Simulation summary

Formula & Symmetry & Theory & Remark & Net moment [μB/formula unit] \\
\hline
LiFePb$_2$O$_6$ & R3, rhombohedral & LDA+U & doubtful: the result may owe much to the strain of another method's geometry; another spin order may be lower & 4.48 \\